Calculated properties

Calculations on V8Al3 [C2/m] with r²SCAN yield a resistivity times mean free path along worst axis of 40.2 ×10⁻¹⁶ Ω m².
Calculations on monoclinic K3 Pu2 Se6 Zr1 [C2/m, no. 12] with r2SCAN+rVV10 yield a resistivity times mean free path along worst axis of 497 ×10⁻¹⁶ Ω m² and a spin polarisation of current of 100 %.
Calculations on tetragonal Ba4 Mg1 Sr3 [P4/mmm, no. 123] with r²SCAN yield a resistivity times mean free path along worst axis of 132 ×10⁻¹⁶ Ω m² and a spin polarisation of current of 9 %.
With r²SCAN, we obtain for tetragonal In1 La3 Mg2 [P4/mmm, no. 123] a resistivity times mean free path along worst axis of 21.5 ×10⁻¹⁶ Ω m² and a spin polarisation of current of -5 %.
With r²SCAN, we obtain for tetragonal Ca1 Co1 Ge2 Pt1 [I-4m2, no. 119] a resistivity times mean free path along worst axis of 22.4 ×10⁻¹⁶ Ω m².
Calculations on monoclinic La2 Sn1 Te1 [C2/c, no. 15] with r2SCAN+rVV10 yield a resistivity times mean free path along worst axis of 136 ×10⁻¹⁶ Ω m².
With r²SCAN, we obtain for orthorhombic Au1 Hf2 Rh5 [Pbam, no. 55] a resistivity times mean free path along worst axis of 12.9 ×10⁻¹⁶ Ω m².
Calculations on rhombohedral Pd2 Sr3 [R-3, no. 148] with r²SCAN yield a resistivity times mean free path along worst axis of 49.2 ×10⁻¹⁶ Ω m².
With r²SCAN, we obtain for orthorhombic Cu4 La1 Sr1 [Pmmm, no. 47] a resistivity times mean free path along worst axis of 15.8 ×10⁻¹⁶ Ω m².
With r²SCAN, we obtain for Y2Ir3CuAl4 [P-4m2] a resistivity times mean free path along worst axis of 23.9 ×10⁻¹⁶ Ω m².
Calculations on BiRh2O5 [Pnma] with r²SCAN yield a resistivity times mean free path along worst axis of 63.4 ×10⁻¹⁶ Ω m².
With r²SCAN, we obtain for hexagonal Au1 C2 S1 Zr4 [P-6m2, no. 187] a resistivity times mean free path along worst axis of 35.2 ×10⁻¹⁶ Ω m² and a spin polarisation of current of 3 %.
Calculations on tetragonal Ga2 Rh4 Y1 Zn1 [P4/mmm, no. 123] with r²SCAN yield a resistivity times mean free path along worst axis of 27.3 ×10⁻¹⁶ Ω m².
With r²SCAN, we obtain for hexagonal C2 Nb4 S1 Sb1 [P-6m2, no. 187] a resistivity times mean free path along worst axis of 16.5 ×10⁻¹⁶ Ω m².
Calculations on orthorhombic Al2 Ca3 Ge3 [Cmcm, no. 63] with r²SCAN yield a resistivity times mean free path along worst axis of 863 ×10⁻¹⁶ Ω m².
With r²SCAN, we obtain for orthorhombic C2 Co1 Ti4 [Cmcm, no. 63] a resistivity times mean free path along worst axis of 47.9 ×10⁻¹⁶ Ω m².